* CdZn₃Te₄ (space group No. 215), n-type carriers: PBEsol on HSE06 bands + spin-orbit coupling μ_drift (300 K) 1200 cm²/(V s), density-of-states-weighted mobility at 300 K 50 cm²/(V s), diffusion coefficient D at 300 K 31 cm²/s, momentum relaxation time at 300 K 89 fs, acoustic-phonon resistivity share ρac/ρ to the nearest 5% 5, conductivity effective mass m*c at T = 300 K 0.13 m_e
* C₁₉H₉F₆O₃P (space group No. 167), vacant H site, 18e site (0.41, 0, 0.25), in equilibrium with the decomposition products of the host: r2SCAN+rVV10 with HSE06 band edges (remark: further charges may be stable) E_form at the VBM (q = 0) 2.36 eV
* Ta3NbFe2 (space group P4/mmm): r2SCAN + spin-orbit coupling iron orbital moment m_orb for S ∥ c 0.058 μ_B, μ_orb of Fe (spins ∥ a) 0.055 μ_B
* Y₃RhGa₃Sn₂ (space group No. 189): DFT-r2SCAN (remark: metallic, and in good metals electrons carry most of the heat) Pugh ratio (K/G) 1.55, longitudinal elastic wave velocity (vl) 4.49 km/s, S-wave velocity VS 2.64 km/s, vm 2.93 km/s, θ_Debye 312 K, theoretical minimum κL 0.70 W/m·K
* SmPtGe (space group No. 62): DFT-r2SCAN Sm 5d contribution to N(EF) in states per eV per Sm atom 0.52, Pt 5d contribution to N(EF) in states per eV per Pt atom 0.28, Ge 4s contribution to N(EF) in states per eV per Ge atom 0.030, Ge 4p contribution to N(EF) in states per eV per Ge atom 0.45
* TlCuZrS₃ (space group No. 63): DFT-r2SCAN frequency of the most intense Raman mode 318 cm-1, area fraction of the most intense Raman line in per cent 24, Raman scattering efficiency S of the strongest mode 1700 ×10⁻⁹ per cm per sr, total Raman scattering efficiency S 6800 ×10⁻⁹ per cm per sr, directionally averaged high-frequency permittivity 9.35
* ScMg₃In (space group No. 160): DFT-r2SCAN spectral width of the indefinite-permittivity range 0.00 eV, average imaginary part of the interband relative permittivity (800–2500 nm) 45
* O₆₆.₆₇Ti₃₃.₃₃ glass, substitutional Nb impurity at the Ti site, site average: DFT-HSE06 (remark: this method missed its lab check; a learned potential made the glass; only 3 of 6 sites gave a value) vertical charge transition level above the VBM, charge 0 to +1 2.80 eV, vertical transition level (0 → +1), depth below the conduction band minimum 1.44 eV
* TlVBr6 (space group C2/m): DFT-HSE06 (remark: doubtful: it relaxed to a cell whose proportions differ from the given one's by over 8%) lowest optical phonon frequency at Γ (imaginary shown as negative) 13.17 cm-1
* Sc₈SiTe₄Se₃ (space group No. 166): DFT-r2SCAN plasma frequency 2.93 eV, root-mean-square Fermi velocity 3.92 ×10⁵ m/s, ρλ 24.0 ×10⁻¹⁶ Ω m², lowest Drude plasma frequency 2.13 eV, largest principal plasma frequency 3.25 eV, figure of merit ρλ along the optimal transport axis 19.6 ×10⁻¹⁶ Ω m²
* SmIrSi₃ (space group No. 107): DFT-r2SCAN 5d orbital population per Sm atom (occupied states) 2.3, occupied Sm 5d band center relative to the Fermi level -3.48 eV, 5d orbital population per Ir atom (occupied states) 8.1, occupied Ir 5d band center relative to the Fermi level -4.04 eV, 3p orbital population per Si atom (occupied states) 2.7, occupied Si 3p band center relative to the Fermi level -4.38 eV
* barium cuprate (space group No. 65), +1.6% strain along the [010] axis, no transverse cell relaxation: HSE12s strain energy 3.125 meV atom⁻¹, longitudinal stress in uniaxial tension (+) or compression (−) 4.088 GPa
* W₃MoSe₈ (space group No. 187): HSE06 + spin-orbit coupling 600 K thermoelectric power (TEP) without doping -130 μV K⁻¹, 900 K thermoelectric power (TEP) without doping -28 μV K⁻¹
* film of trigonal Ta₂C(101̄0) on orthorhombic SrCaGe(100): r2SCAN+rVV10 (remark: this method failed a lab check: work of separation) ideal work of separation (W_sep) 2.27 J/m2
* La₃AuIn₂ (space group No. 123): DFT-r2SCAN D(EF) 0.77 per eV per atom
* Ni(001)/TiO₂(001) (anatase type): r2SCAN+rVV10 with HSE06 band edges barrier height ΦBn 0.40 eV; vs observed: Ni on TiO2 (rutile): Schottky barrier for electrons 1.1 eV (film, 298 K, effective barrier, thermally grown oxide on Ti, current-voltage)
* 2H-SnS2 (space group P-3m1), S vacancy: DD-RSH-CAM (remark: further charges may be stable) (2+/0) level relative to the valence band maximum 1.76 eV, (2+/0) level's depth below the conduction band minimum 1.03 eV
* BaAu₂SnSe₃S (space group No. 1), absolute temperature 300 K: r2SCAN+rVV10 intragranular κ_lat along the a axis (grain size 100 nm) 0.58 W/m·K, b-axis lattice thermal conductivity of a single 100 nm grain 0.63 W/m·K, c-axis lattice thermal conductivity of a single 100 nm grain 0.64 W/m·K
* RuCuAl₂ (space group No. 67): DFT-r2SCAN plasma frequency 3.23 eV, root-mean-square Fermi velocity 3.19 ×10⁵ m/s, ρλ 18.4 ×10⁻¹⁶ Ω m², lowest Drude plasma frequency 2.93 eV, largest principal plasma frequency 3.53 eV, figure of merit ρλ along the optimal transport axis 16.0 ×10⁻¹⁶ Ω m²
* URuSn (space group P-62m): DFT-r2SCAN density of states at the Fermi energy including spin-orbit interaction 0.61 per eV per atom
* Hf₃Be₅Si (space group No. 187): DFT-r2SCAN volume per atom 13.3 Å³ per atom
* apatite-type strontium fluorovanadate, F antisite on the O site, most favourable growth environment for this defect, position 12i, (x, y, z) = (0.09, 0.34, 0.57): r2SCAN with HSE06 band edges (remark: further charges may be stable) E_form at the VBM (q = +1) -2.58 eV, E_form at the VBM (q = 0) 1.17 eV
* zinc antimonate (space group No. 136), O self-interstitial: r2SCAN with HSE06 band edges (2+/+) level relative to the valence band maximum 0.59 eV, (2+/+) level's depth below the conduction band minimum 2.17 eV, (+/0) level relative to the valence band maximum 0.63 eV, (+/0) level's depth below the conduction band minimum 2.14 eV
* Y3Ni3InSb2 (space group Imm2): DFT-r2SCAN volume per atom 21.5 Å³ per atom